| compound | symmetry | system | method | remark | result |
|---|---|---|---|---|---|
| orthorhombic InPt5Pd6 | Cmmm | - | r²SCAN | - | nearest-neighbour bond length d(Pd–Pt) 2.77 Å; NN Pt–Pt separation 2.78 Å; nearest-neighbour bond length d(Pd–In) 2.79 Å |
| rhombohedral ordered CdTe0.25Se0.75 | R3m | F_{Te} center, defect formation energy minimized over growth conditions | r2SCAN+rVV10 with HSE06 band edges | - | E_form (EF at midgap) 0.46 eV |
| monoclinic Y3La2N4 | C2/m | - | r²SCAN | metallic, and in good metals electrons carry most of the heat | K/μ 1.43; longitudinal speed of sound 5.56 km s⁻¹; shear wave velocity 3.35 km s⁻¹; Debye velocity 3.70 km s⁻¹; θD 421 K; κph,min 0.99 W/m·K |
| trigonal Ti3NiS6 | P-31c | - | HSE | - | computed bandgap Eg for a single spin orientation 1.13 eV |